Computed values

VCr3Al2 [P4mm] by r2SCAN + SOC → magnetic anisotropy energy (MAE) 0.0099 meV per magnetic atom, net spin magnetization 0.05 T
Ba4Sb2N [I4/mmm] by r2SCAN + SOC → magnetic anisotropy energy (MAE) 0.085 meV per magnetic atom